Computed values

Calculations on C6H18N4O4 in P21/c with r2SCAN+rVV10 yield an occupation n_2p per N atom of 4.2 and a N 2p-band center vs. VBM (occupied states) of -4.48 eV. Calculations on monoclinic Hf₂ZrNiPd₃As₄ in Pm, No. 6 with r2SCAN yield an occupation n_4d per Pd atom of 9.2, a normalized first moment of the occupied Pd 4d projected density of states about E_F of -3.72 eV, an occupation n_4s per As atom of 1.5, a normalized first moment of the occupied As 4s projected density of states about E_F of -12.13 eV, an occupation n_4p per As atom of 3.7 and a normalized first moment of the occupied As 4p projected density of states about E_F of -4.23 eV. Calculations on orthorhombic Ca₄SbNSe in Cmcm, No. 63 with r2SCAN+rVV10 yield an occupation n_5s per Sb atom of 1.7, a Sb 5s-band center vs. VBM (occupied states) of -8.45 eV, an occupation n_5p per Sb atom of 5.0, a Sb 5p-band center vs. VBM (occupied states) of -1.46 eV, an occupation n_2p per N atom of 4.9 and a N 2p-band center vs. VBM (occupied states) of -1.53 eV. With r2SCAN+rVV10, we obtain for tetragonal Ba₄TiSb₄ in P4₂/nmc, No. 137 an occupation n_5p per Ba atom of 6.0, a Ba 5p-band center vs. VBM (occupied states) of -13.42 eV, an occupation n_3d per Ti atom of 2.8, a Ti 3d-band center vs. VBM (occupied states) of -1.35 eV, an occupation n_5s per Sb atom of 1.8 and a Sb 5s-band center vs. VBM (occupied states) of -8.10 eV. With r2SCAN, we obtain for triclinic Ag₂Se₂O₇ in P-1, No. 2 an occupation n_4d per Ag atom of 9.9, an Ag 4d-band center vs. VBM (occupied states) of -1.11 eV, an occupation n_4p per Se atom of 1.4, a Se 4p-band center vs. VBM (occupied states) of -6.62 eV, an occupation n_2p per O atom of 4.7 and an O 2p-band center vs. VBM (occupied states) of -3.78 eV. Calculations on Y3Rh2 in P4/mbm with r2SCAN yield an occupation n_4d per Y atom of 1.9, a normalized first moment of the occupied Y 4d projected density of states about E_F of -2.09 eV, an occupation n_4d per Rh atom of 8.5 and a normalized first moment of the occupied Rh 4d projected density of states about E_F of -2.34 eV. Calculations on V3O2Te4 in C2/m with r2SCAN+rVV10 yield an occupation n_3d per V atom of 3.5, a normalized first moment of the occupied V 3d projected density of states about E_F of -2.16 eV, an occupation n_2p per O atom of 4.8, a normalized first moment of the occupied O 2p projected density of states about E_F of -5.50 eV, an occupation n_5s per Te atom of 1.9 and a normalized first moment of the occupied Te 5s projected density of states about E_F of -11.09 eV. Calculations on La3Fe2Ga9 in Immm with r2SCAN yield an occupation n_4s per Ga atom of 1.0, a normalized first moment of the occupied Ga 4s projected density of states about E_F of -6.58 eV, an occupation n_4p per Ga atom of 2.1 and a normalized first moment of the occupied Ga 4p projected density of states about E_F of -3.07 eV. Calculations on trigonal Li₆Hf₂ZrN₆ in P-31m, No. 162 with r2SCAN yield an occupation n_5d per Hf atom of 2.1, a Hf 5d-band center vs. VBM (occupied states) of -3.01 eV, an occupation n_4d per Zr atom of 2.1, a Zr 4d-band center vs. VBM (occupied states) of -3.01 eV, an occupation n_2p per N atom of 4.5 and a N 2p-band center vs. VBM (occupied states) of -2.29 eV. Calculations on orthorhombic GaPO₄ (gallium(III) phosphate) in C222₁, No. 20 with r2SCAN yield an occupation n_4s per Ga atom of 0.5, a Ga 4s-band center vs. VBM (occupied states) of -7.12 eV, an occupation n_4p per Ga atom of 0.8, a Ga 4p-band center vs. VBM (occupied states) of -4.36 eV, an occupation n_3p per P atom of 1.0 and a P 3p-band center vs. VBM (occupied states) of -4.77 eV. Calculations on monoclinic K₃Cm(PO₄)₂ in P2₁/m, No. 11 with r2SCAN yield an occupation n_3p per K atom of 6.0, a K 3p-band center vs. VBM (occupied states) of -11.72 eV, an occupation number n_6d per Cm atom of 1.2, a centroid of the occupied Cm 6d PDOS (VBM set to zero) of -3.65 eV, an occupation number n_5f per Cm atom of 7.1 and a centroid of the occupied Cm 5f PDOS (VBM set to zero) of -0.63 eV. Calculations on monoclinic Rb₃Tl₂PaSe₆ in C2/m, No. 12 with r2SCAN+rVV10 yield an occupation n_5f per Pa atom of 1.6, a normalized first moment of the occupied Pa 5f projected density of states about E_F of -1.42 eV, an occupation n_4p per Se atom of 4.6 and a normalized first moment of the occupied Se 4p projected density of states about E_F of -1.92 eV.